Simulation summary

At the r2SCAN+rVV10 level, ordered La3IrTe0.5Se1.5 (C2/m) shows a wavelength (dip in reflectance) of 750 nm and a reflectance (dip in reflectance) of 21 %.

According to r2SCAN meta-GGA, ThCr2Si2-type KNi2Se2 has a wavelength (dip in reflectance) of 420 nm and a reflectance (dip in reflectance) of 8 %.

At the r2SCAN meta-GGA level, Ir2AuBe3 (P4/mmm) shows a wavelength (dip in reflectance) of 550 nm and a reflectance (dip in reflectance) of 40 %.

At the r2SCAN meta-GGA level, LaNiGe2 (Cmcm) shows a wavelength (dip in reflectance) of 440 nm and a reflectance (dip in reflectance) of 42 %.

At the r2SCAN meta-GGA level, Hf2Fe3Co (R-3m) shows a wavelength (dip in reflectance) of 420 nm and a reflectance (dip in reflectance) of 51 %.

At the r2SCAN meta-GGA level, CaPtGe2Si (I4mm) shows a wavelength (dip in reflectance) of 510 nm and a reflectance (dip in reflectance) of 45 %.

According to r2SCAN+rVV10, LiBa2Pd4Bi3 (P-4m2) has a wavelength (dip in reflectance) of 400 nm and a reflectance (dip in reflectance) of 33 %.

According to r2SCAN meta-GGA, Ru2TiSi (P4/mmm) has a wavelength (dip in reflectance) of 620 nm and a reflectance (dip in reflectance) of 51 %.

At the r2SCAN meta-GGA level, TiCuSn2 (P4/nmm) shows a wavelength (dip in reflectance) of 490 nm and a reflectance (dip in reflectance) of 54 %.

According to r2SCAN+rVV10, TaSe2 (R-3m) has a wavelength (dip in reflectance) of 420 nm and a reflectance (dip in reflectance) of 19 %.

At the r2SCAN meta-GGA level, ZrCoNiGa (F-43m) shows a wavelength (dip in reflectance) of 470 nm and a reflectance (dip in reflectance) of 38 %.

At the r2SCAN meta-GGA level, Y2RhAu (Amm2) shows a wavelength (dip in reflectance) of 540 nm and a reflectance (dip in reflectance) of 50 %.

At the r2SCAN meta-GGA level, CaMgAu4 (C2/m) shows a wavelength (dip in reflectance) of 700 nm and a reflectance (dip in reflectance) of 62 %.

According to r2SCAN meta-GGA, Ti2IrCu (Fm-3m) has a wavelength (dip in reflectance) of 620 nm and a reflectance (dip in reflectance) of 37 %.

According to r2SCAN meta-GGA, Nb5WMo6 (Immm) has a wavelength (dip in reflectance) of 550 nm and a reflectance (dip in reflectance) of 53 %.

At the r2SCAN meta-GGA level, Ca2RhAgC (P4/mmm) shows a wavelength (dip in reflectance) of 550 nm and a reflectance (dip in reflectance) of 44 %.

At the r2SCAN meta-GGA level, Mg5AuIn4 (P4/mmm) shows a wavelength (dip in reflectance) of 480 nm and a reflectance (dip in reflectance) of 77 %.

According to r2SCAN meta-GGA, La2MgGa7 (P-4m2) has a wavelength (dip in reflectance) of 720 nm and a reflectance (dip in reflectance) of 58 %.

According to r2SCAN meta-GGA, GdPd (Cmcm) has a wavelength (dip in reflectance) of 410 nm and a reflectance (dip in reflectance) of 39 %.

According to r2SCAN meta-GGA, Ca2LaPd2 (P2_1/m) has a wavelength (dip in reflectance) of 430 nm and a reflectance (dip in reflectance) of 36 %.

At the r2SCAN+rVV10 level, La3PTe2 (P-3m1) shows a wavelength (dip in reflectance) of 670 nm and a reflectance (dip in reflectance) of 12 %.

According to r2SCAN meta-GGA, CaLa2YCo (P4/mmm) has a wavelength (dip in reflectance) of 610 nm and a reflectance (dip in reflectance) of 52 %.

According to r2SCAN+rVV10, Mg2InBi (P4/mmm) has a wavelength (dip in reflectance) of 650 nm and a reflectance (dip in reflectance) of 62 %.

According to r2SCAN meta-GGA, Mg6PdSn2 (P-62m) has a wavelength (dip in reflectance) of 470 nm and a reflectance (dip in reflectance) of 64 %.

According to r2SCAN meta-GGA, Ba2AgAu4Zn3 (P-4m2) has a wavelength (dip in reflectance) of 660 nm and a reflectance (dip in reflectance) of 61 %.

At the r2SCAN meta-GGA level, Ru3GaAl2 (Cmmm) shows a wavelength (dip in reflectance) of 560 nm and a reflectance (dip in reflectance) of 23 %.

At the r2SCAN meta-GGA level, SrCo2AsP (I4mm) shows a wavelength (dip in reflectance) of 410 nm and a reflectance (dip in reflectance) of 30 %.

According to r2SCAN meta-GGA, YZrPd2 (P4/mmm) has a wavelength (dip in reflectance) of 410 nm and a reflectance (dip in reflectance) of 24 %.

At the r2SCAN+rVV10 level, La3SbN (P6_3/mmc) shows a wavelength (dip in reflectance) of 550 nm and a reflectance (dip in reflectance) of 27 %.

According to r2SCAN meta-GGA, V9Ir (C2/m) has a wavelength (dip in reflectance) of 440 nm and a reflectance (dip in reflectance) of 53 %.

At the r2SCAN+rVV10 level, Ca3Zn2Sb4 (C2/m) shows a wavelength (dip in reflectance) of 540 nm and a reflectance (dip in reflectance) of 39 %.

According to r2SCAN meta-GGA, Sc4Pd3Pt (R-3m) has a wavelength (dip in reflectance) of 440 nm and a reflectance (dip in reflectance) of 18 %.